According to DFT-HSE06, YLuH2O2S2 (Pm) ((001) biaxial strain, ε = +2.4%) (remark: doubtful) has a refractive index at 193 nm of 2.576. According to DFT-r2SCAN, HfZrIn (I4mm) has a shear modulus of 31.6 GPa, a Young's modulus of 86.4 GPa, a Poisson ratio of 0.37, a density of 9.51 g/cm³, a hydrostatic bulk modulus of 109 GPa and a universal anisotropy index of 45. At the DFT-r2SCAN level, ordered In0.75Al0.25P (P-43m) (remark: signs depend on the cell's orientation) shows an ions' part of the Pockels coefficient (r41) of 0.45 pm/V. According to r²SCAN+U, K3Ni2AsO6 (C2/m) has a hole mass (at 7° from the normal to the bc plane) of 8.9 m_e, a hole mass (along b) of 10 m_e and a hole mass (at 7° from c) of 25 m_e. According to BLYP, EuO (Fm-3m) has an energy of formation of -2.88 eV/atom. Measurements on EuO (Fm-3m) find a formation enthalpy of -590 kJ/mol, or -3.06 eV/atom. According to DFT-r2SCAN, the 189Os Mössbauer spectrum of Tm3Os (Pnma) has an isomer shift against a source of ¹⁸⁹Ir (Os) of -2.34 mm/s. According to DFT-r2SCAN, Sr4GeSeI2 (P2/m) has a lowest optical phonon at the zone centre (negative if imaginary) of 46.98 cm⁻¹. At the DFT-r2SCAN level, Ni6ZnGa (P4/mmm) shows a log moment slope with log volume of 0.92 and a hydrostatic bulk modulus of 198 GPa.